Computed values

Compound & Symmetry & Method & Convex hull distance ΔE$_{hull}$ [meV per atom] & ρ [g/cm^3] \\
\hline
K3CeCl6 & R-3 & r²SCAN+U & 30 & 2.20 \\